First-principles data

tetragonal LuTaO$_{4}$ (#141) was studied in N12, where its unit cell volume (24 atoms) equals 334.3 Å³.
B2 RuAl (#221) was studied in DFT-r2SCAN, where its unit cell volume equals 26.52 Å³ and its number of formula units Z equals 1.
Within DFT-PBE, defect chalcopyrite CdGa2Te4 (I-4) is found to have a unit cell volume (Z = 2) of 471.3 Å³.
Within DFT-r2SCAN, orthorhombic LaNiON (#47) is found to have a unit cell volume of 52.04 Å³ and a number of atoms in the cell of 4.
tetragonal UPS (#139) was studied in N12, where its unit cell volume (Z = 4) equals 211.2 Å³.
Within DFT-HSE06, monoclinic Cu$_{2}$HgSnSe$_{3}$Te (#8) is found to have a unit cell volume (16 atoms) of 420.0 Å³ and a volume per atom of 26.25 Å³.
Cr2N (P-31m) was studied in r²SCAN0, where its unit cell volume (9 atoms) equals 101.6 Å³.
NbPdGe (Pnma) was studied in DFT-r2SCAN, where its unit cell volume (12 atoms) equals 190.4 Å³.
orthorhombic PbS$_{2}$ (#58) was studied in DFT-PBEsol, where its unit cell volume (6 atoms) equals 163.9 Å³.
hexagonal GdIr$_{5}$ (#191) was studied in DFT-r2SCAN, where its unit cell volume (6 atoms) equals 103.7 Å³ and its volume per atom equals 17.28 Å³.
hexagonal TiCu (#187) was studied in MACE-MPA-0 (machine-learned potential), where its unit cell volume (2 atoms) equals 29.08 Å³ and its volume per atom equals 14.54 Å³.
orthorhombic SrCu$_{2}$O$_{3}$ (#65) was studied in DFT-HSE06, where its unit cell volume (12 atoms) equals 159.6 Å³.
Within r²SCANh, hexagonal B$_{2}$O$_{3}$ (#190) is found to have a unit cell volume (Z = 10) of 1130 Å³.
Within DFT-PBEsol, rhombohedral Hg$_{2}$SeTe (#160) is found to have a unit cell volume (hexagonal axes) of 381.3 Å³, a number of formula units Z of 3 and a volume per atom of 31.77 Å³.
Within DFT-r2SCAN, rhombohedral Ta$_{3}$Ni$_{4}$ (#148) is found to have a unit cell volume (hexagonal axes) of 574.2 Å³ and a number of formula units Z of 6.
Within DFT-r2SCAN, Co3Ni24Ge5 (Pm-3m) is found to have a unit cell volume of 348.8 Å³ and a number of atoms in the cell of 32.
Within MACE-MPA-0 (machine-learned potential), tetragonal GeSb$_{2}$Te$_{4}$ (#119) is found to have a unit cell volume of 449.2 Å³ and a number of formula units Z of 2.
Within mBEEF, orthorhombic PtSi (#62) is found to have a unit cell volume of 116.8 Å³, a number of formula units Z of 4 and a volume per atom of 14.59 Å³.
cubic Ti$_{3}$AlCo$_{4}$ (#229) was studied in DFT-PBEsol, where its unit cell volume (16 atoms) equals 197.4 Å³.
Within DFT (LDA), tetragonal ordered Hf$_{0.75}$Zr$_{0.25}$O$_{2}$ (#115) is found to have a unit cell volume of 127.8 Å³ and a number of atoms in the cell of 12.
tetragonal BaAg$_{2}$Se$_{2}$ (#139) was studied in DFT (LDA), where its unit cell volume (10 atoms) equals 230.3 Å³ and its volume per atom equals 23.03 Å³.
Within DFT (LDA), wurtzite InN (P63mc) is found to have a unit cell volume of 61.59 Å³ and a number of atoms in the cell of 4.
triclinic Cs$_{3}$RbTe$_{3}$S$_{3}$ (#1) was studied in r²SCAN+rVV10, where its unit cell volume equals 371.2 Å³ and its number of formula units Z equals 1.
Within PBE+D3(BJ), rhombohedral ordered In$_{0.5}$Ga$_{0.5}$S (#160) is found to have a unit cell volume (hexagonal axes) of 284.0 Å³ and a number of atoms in the cell of 12.